Computed values

With r2SCAN, we obtain for SrLuScO₄ (strontium lutetium scandium oxide) (space group #36) an electron effective mass for density of states calculations of 0.82 m_e, an electron effective mass in the lightest direction of 0.49 m_e, an electron effective mass in the heaviest direction of 1.49 m_e, a vertical energy gap from the conduction band edge to the next band up of 0.49 eV, a density of states effective mass of holes m_dh of 4.83 m_e and a smallest principal effective mass of holes of 1.16 m_e.